Calculations on Ba2MnZrTe5 (Cmc21) with r²SCAN+rVV10 yield a hole mass (along c) of 0.88 m_e, a hole mass (along b) of 1.1 m_e and a hole mass (along a) of 2.0 m_e. Calculations on Sc3GeN (Pm-3m) with r²SCAN (remark: metallic, and in good metals electrons carry most of the heat) yield a bulk over shear modulus of 1.40, a longitudinal sound speed of 7.31 km/s, a transverse sound speed of 4.42 km/s, a mean sound speed of 4.88 km/s, a Debye temperature of 572 K and a minimum lattice thermal conductivity of 1.4 W/(m K). Calculations on tetragonal Sc₂TiSi₂ (P4/mbm) with r²SCAN yield a mean spins with what they induce (Ti) of 2.3 μB. Calculations on tetragonal Fe₂TeS₆ (P4₂/mnm) with r²SCAN yield a volume of 19.6 Å³/atom. Calculations on tetragonal MgCd₄S₅ (I4̄) with HSE06 yield a calculated smallest direct gap of 2.570 eV and a hole mass (harmonic mean over directions) of 0.451 m_e. Calculations on BaPd3Sn2 (P6/mmm) with r²SCAN yield a plasma frequency of 4.50 eV, a rms Fermi velocity of 5.18 ×10⁵ m/s, a resistivity times mean free path of 15.8 ×10⁻¹⁶ Ω m², a lowest plasma frequency of 3.41 eV, a highest plasma frequency of 6.13 eV and a resistivity times mean free path along best axis of 11.1 ×10⁻¹⁶ Ω m². With r²SCAN, we obtain for orthorhombic Ba₂NiSi₃ (Fmmm) a field gradient Vzz (Ni) of 4.76 ×10²¹ V/m², a field gradient's asymmetry (Ni) of 0.12, a quadrupole coupling size (Ni) of 18.7 MHz and a highest NQR line (Ni) of 9.35 MHz. Calculations on Pt2AgAu9 (P4/mmm) with r²SCAN yield an absorption of a small sphere in water (400 to 700 nm) of 22 μm²/μm³ and an absorption of a small sphere in water (700 to 1350 nm) of 4.4 μm²/μm³. Calculations on orthorhombic SnVS₃ (Pnma) with r²SCAN+rVV10 yield an elastic constant (C11) of 55.2 GPa, an elastic constant (C12) of 24.5 GPa, an elastic constant (C13) of 28.9 GPa, an elastic constant (C22) of 114 GPa, an elastic constant (C23) of 21.1 GPa and an elastic constant (C33) of 58.0 GPa. With HSE06, we obtain for Au2AgZn (P4/mmm) (at 6 GPa) a calculated band gap of 0.00 eV. With HSE06 + SOC, we obtain for valence-band holes in trigonal Ag₂Hf(PO₄)₂ (P3̄) (remark: The holes are so heavy that they may hop rather than move in bands, which the calculation assumes) a Seebeck coefficient at 900 K (doping 1e+18 per cm³) of 859 μV/K, a Seebeck coefficient at 900 K (doping 1e+19 per cm³) of 660 μV/K, a Seebeck coefficient at 900 K (doping 1e+20 per cm³) of 462 μV/K and a Seebeck coefficient at 900 K (doping 1e+21 per cm³) of 262 μV/K. With r²SCAN, we obtain for a monoclinic AuSn₂(001) slab (C2/c) (10.7 Å slab) (remark: doubtful) a density of states within about 0.2 eV of the Fermi level of 0.475 states/eV per atom. Calculations on hexagonal UOs₂ (P6₃/mmc) with r²SCAN yield a mean Bader basin volume (U) of 18.2 Å³ and a mean Bader basin volume (Os) of 17.4 Å³. Calculations on CdPbTeO6 (P312) with r²SCAN yield a lowest optical phonon at the zone centre (negative if imaginary) of 69.56 cm⁻¹. Calculations on rhombohedral CaIn₂SnO₆ (R3) with r²SCAN yield an energy above hull of 35 meV/atom, a cohesive energy of 4.86 eV/atom, a density of 6.18 g/cm³ and a formation energy with spin-orbit coupling of -2.136 eV/atom. With r²SCAN+rVV10, we obtain for the cubic YPt₃ (100)/orthorhombic nickel monoboride (010) interface a work of separation of 4.59 J/m², a shortest distance across of 2.15 Å and a contact potential of 0.17 eV. Calculations on monoclinic Au₂Al₃Si₅ (P2/c) with r²SCAN yield a volume of 19.3 Å³/atom. Calculations on hexagonal SrGa₃ (P6₃/mmc) with r²SCAN yield a quadrupole coupling size (Ga) of 2.48 MHz and a highest NQR line (Ga) of 1.25 MHz. Calculations on monoclinic Ac₂MgSnO₆ (P2₁/c) with r²SCAN yield an energy above hull of 0.0 meV/atom, a cohesive energy of 5.98 eV/atom, a density of 8.52 g/cm³ and a formation energy with spin-orbit coupling of -3.066 eV/atom. With r²SCAN, we obtain for cubic ScRhZn₄ (F4̄3m) (-1.2% uniaxial deformation along [001]) a density of 7.954 g/cm³, a mean distance to the nearest neighbour of 2.592 Å, a shortest distance from Sc to its first shell of neighbours of 2.886 Å, a longest distance from Sc to its first shell of neighbours of 3.028 Å and a mean transverse strain of 0.282 %. Calculations on orthorhombic IrPtCuAl (Pmmm) with HSE06 yield a density of states within about 0.2 eV of the Fermi level of 0.284 states/eV per atom, a mean Fermi velocity of 6.028 10⁵ m/s, a shear modulus (Hill average) of 87.20 GPa, a Young's modulus (Hill average) of 232.2 GPa, a Poisson's ratio (Hill average) of 0.332 and a longitudinal speed of sound in a polycrystal of 4.833 km/s. With r²SCAN+rVV10, we obtain for the cubic HfMo₂ (100)/cubic gadolinium titanate (100) interface (remark: this method failed a lab check: work of separation) a work of separation of 2.07 J/m². With r²SCAN+rVV10 with HSE06 band edges, we obtain for orthorhombic gallium (100) deposited on orthorhombic germanium selenide (100) (remark: this method failed a lab check: a barrier's change between two metals on one substrate) an electron barrier of 0.76 eV and a hole barrier of 0.57 eV. Calculations on Ga3AlN2P2 (P3m1) (+1.5% uniaxial strain along [11-20]) with GGA-PBEsol yield a lattice constant a of 3.498 Å, a lattice constant c of 11.63 Å, a density of 4.346 g/cm³, a mean distance to the nearest neighbour of 2.046 Å, a shortest distance from P to its first shell of neighbours of 2.259 Å and a longest distance from P to its first shell of neighbours of 2.352 Å. Calculations on KCa2(HPO4)(H2PO4)3·2H2O (P1) with r²SCAN yield an electrons per atom (filled shells, K 3p) of 6.0, a band centre from the valence band top (filled shells, K 3p) of -11.09 eV, an electrons per atom (filled shells, H 1s) of 0.4, a band centre from the valence band top (filled shells, H 1s) of -7.09 eV, an electrons per atom (filled shells, P 3p) of 1.1 and a band centre from the valence band top (filled shells, P 3p) of -4.94 eV. With r²SCAN+rVV10, we obtain for C38H30Ge2O2Pt (P-1) an energy above hull of 223 meV/atom, a cohesive energy of 5.25 eV/atom, a density of 1.87 g/cm³ and a formation energy with spin-orbit coupling of 0.000 eV/atom. Calculations on triclinic Sr₆Bi₂O₁₁ (P1) with r²SCAN yield a gap slope with pressure of 34.4 meV/GPa, a calculated gap slope with log volume of -3.00 eV, a calculated least direct gap slope with log volume of -3.27 eV and a hydrostatic bulk modulus of 87.0 GPa. Calculations on orthorhombic Ca₂Ag₃Ge (Fmmm) with r²SCAN yield a states at the Fermi level per eV per atom of its element (Ca 3d) of 0.30, a states at the Fermi level per eV per atom of its element (Ag 4d) of 0.046, a states at the Fermi level per eV per atom of its element (Ge 4s) of 0.039 and a states at the Fermi level per eV per atom of its element (Ge 4p) of 0.81. Calculations on orthorhombic V₂Fe₂Co (Cmcm) with r²SCAN + SOC yield an orbital moments (spins along a, Co) of 0.055 μB and an orbital moments (spins along b, Co) of 0.052 μB. With r²SCAN+rVV10, we obtain for trigonal Mo₃Te₂Se₄ (P3m1) a gap slope with pressure of 21.8 meV/GPa, a calculated gap slope with log volume of -0.73 eV, a calculated least direct gap slope with log volume of -2.01 eV and a hydrostatic bulk modulus of 33.3 GPa. Calculations on monoclinic MgAg₃Al (P2₁/c) with r²SCAN yield a states at the Fermi level per eV per atom of its element (Ag 4d) of 0.048 and a states at the Fermi level per eV per atom of its element (Al 3p) of 0.52. Calculations on a trigonal Mg₃BiSb(0001) slab (P3m1) (top layer half a layer of Mg, then Sb and, on the other side, top layer half a layer of Mg, then Bi) with r²SCAN+rVV10 yield a mean surface energy of 0.49 J/m² and a mean tensile surface stress averaged over directions of -1.0 N/m.